Simulation summary

| Formula | Case | Functional | Volume change per atom [%] |
|---|---|---|---|
| body-centered tetragonal indium | Ni on a lattice site (NiIn), sublattice concentration 1/32 | PBEsol | -1.560 |